Compound & Space group & Theory & Optical reflectivity R at 450 nm [%] & Optical reflectivity R at 550 nm [%] & Optical reflectivity R at 633 nm [%] & Optical reflectivity R at 650 nm [%] \\
\hline
CaPtBi & F$\bar{4}$3m, #216 & r2SCAN+rVV10 & 42 & 29 & 27 & 30 \\